Simulation summary

With vdW-DF2, we obtain for Ti<sub>2</sub>SnC MAX phase (P6<sub>3</sub>/mmc) a ΔE<sub>f</sub> of -0.54 eV per atom.

With HSE06 hybrid DFT, we obtain for MgGa (Cmcm) (remark: doubtful: it includes the strain energy of another functional's geometry) a ΔE<sub>f</sub> of -0.13 eV per atom. In the lab, MgGa (I41/a) shows a formation enthalpy of -26 kJ/mol (referred to solid Mg and solid Ga).

With r²SCAN+U, we obtain for α-MnTe (P6<sub>3</sub>/mmc) a ΔE<sub>f</sub> of -0.56 eV per atom. As measured, it has a formation enthalpy of -26.2 kcal/mol (298 K, vaporisation measurements).

Calculations on MgNi<sub>2</sub>H<sub>4</sub> (Cmcm) with DFT (PBEsol) yield a ΔE<sub>f</sub> of -0.18 eV per atom.

With DFT (PBEsol), we obtain for NiFe6Ge6 (Immm) a ΔE<sub>f</sub> of -0.14 eV per atom.

Calculations on Co<sub>2</sub>GaGe (Fm-3m) with r2SCAN meta-GGA yield a ΔE<sub>f</sub> of -0.10 eV per atom.

With rMS-RPBEl, we obtain for Ta<sub>3</sub>Te<sub>2</sub> (I4/mmm) (remark: doubtful: it includes the strain energy of another functional's geometry) a ΔE<sub>f</sub> of -0.25 eV per atom.

With vdW-DF-cx, we obtain for FeGe(OH)<sub>6</sub> (P1) a ΔE<sub>f</sub> of -1.17 eV per atom.

With r²SCAN+U, we obtain for CeMoO4Br (Pc) a ΔE<sub>f</sub> of -2.59 eV per atom.

With r2SCAN meta-GGA, we obtain for A15 V3Pt (Pm-3n) a ΔE<sub>f</sub> of -0.49 eV per atom.

With r2SCAN meta-GGA, we obtain for corundum-type Ga<sub>2</sub>O<sub>3</sub> a ΔE<sub>f</sub> of -2.07 eV per atom. Experiment gives Ga2O3 (C2/m) a formation enthalpy of -1079 kJ/mol, or -2.237 eV/atom.

Calculations on RbLiMnTe<sub>2</sub> (I-4m2) with r²SCAN+rVV10 yield a ΔE<sub>f</sub> of -1.06 eV per atom.

Calculations on Nb<sub>6</sub>CoAl (Pm-3) with r2SCAN meta-GGA yield a ΔE<sub>f</sub> of -0.12 eV per atom.

With r²SCAN+rVV10, we obtain for Ta<sub>18</sub>Pt<sub>2</sub>AlSb<sub>3</sub> (P-3) a ΔE<sub>f</sub> of -0.23 eV per atom.

With HSE06 hybrid DFT, we obtain for Ta<sub>8</sub>Co (I4/mmm) a ΔE<sub>f</sub> of 0.04 eV per atom.

With r²SCAN+rVV10, we obtain for Sc<sub>5</sub>SbTe<sub>4</sub> (I4/m) (remark: doubtful: it includes the strain energy of another functional's geometry) a ΔE<sub>f</sub> of -1.28 eV per atom.

Calculations on Mg2CdSc6Zn3 (Cmmm) with AM05 (remark: doubtful: it includes the strain energy of another functional's geometry) yield a ΔE<sub>f</sub> of -0.25 eV per atom.

With r²SCAN+U, we obtain for Ca<sub>5</sub>Co<sub>2</sub>Sc<sub>2</sub>O<sub>12</sub> (C2) a ΔE<sub>f</sub> of -2.77 eV per atom.

Calculations on Pb<sub>8</sub>Ti<sub>8</sub>O<sub>23</sub> (Pm) with r²SCAN+U yield a ΔE<sub>f</sub> of -2.48 eV per atom.

With WC, we obtain for CuAgMnSiS4 (I-4) (remark: doubtful: it includes the strain energy of another functional's geometry) a ΔE<sub>f</sub> of -0.43 eV per atom.

With r2SCAN meta-GGA, we obtain for MgYAg<sub>2</sub> (Fm-3m) a ΔE<sub>f</sub> of -0.31 eV per atom.

With r2SCAN meta-GGA, we obtain for LiSrCu<sub>7</sub>Mn<sub>3</sub>Ge<sub>4</sub>Se<sub>16</sub> (P1) a ΔE<sub>f</sub> of -0.56 eV per atom.

With DFT-LDA, we obtain for CdHg<sub>2</sub>SSe<sub>2</sub> (Imm2) (remark: doubtful: it includes the strain energy of another functional's geometry) a ΔE<sub>f</sub> of -0.34 eV per atom.

Calculations on KLaS2 (P63/mmc) with DFT (PBEsol) yield a ΔE<sub>f</sub> of -1.93 eV per atom.

Calculations on Ce<sub>5</sub>V<sub>2</sub>O<sub>12</sub> (P1) with r²SCAN+U yield a ΔE<sub>f</sub> of -3.48 eV per atom.

Calculations on NbVS<sub>4</sub> (Pm) with r²SCAN+rVV10 yield a ΔE<sub>f</sub> of -1.13 eV per atom.

With r2SCAN meta-GGA, we obtain for Y3NiAlS7 (P63) a ΔE<sub>f</sub> of -1.85 eV per atom.

Calculations on Cu<sub>2</sub>ZnGeTe<sub>4</sub> (Ama2) with r2SCAN meta-GGA yield a ΔE<sub>f</sub> of -0.23 eV per atom.

Calculations on BaSrCo<sub>2</sub>O<sub>6</sub> (P-6m2) with r²SCAN+U yield a ΔE<sub>f</sub> of -1.93 eV per atom.

With LAK, we obtain for Ca<sub>2</sub>GaIO<sub>6</sub> (R3) (remark: doubtful: it includes the strain energy of another functional's geometry) a ΔE<sub>f</sub> of -2.04 eV per atom.

Calculations on Sr<sub>5</sub>Rh<sub>2</sub> (C2/c) with r2SCAN meta-GGA yield a ΔE<sub>f</sub> of -0.20 eV per atom.

With r2SCAN meta-GGA, we obtain for MgNiZn (Imma) a ΔE<sub>f</sub> of -0.26 eV per atom.